Compound  Space group  System  Method  Median free path ℓ of the phonons that carry heat [nm]  v_median of heat-carrying phonons [km s⁻¹]  τ_median of heat-conducting phonons [ps]
chalcopyrite GaCuSe2  -  600 K  DFT-r2SCAN  110  2.5  49
V3O7  Pmmn  600 K  r²SCAN+U+rVV10  15  3.4  4.4
CrB-type ScSi  -  600 K  DFT-r2SCAN  23  4.1  5.2
Sr3VB3O9  R-3  600 K  r²SCAN+U  8.9  3.3  2.4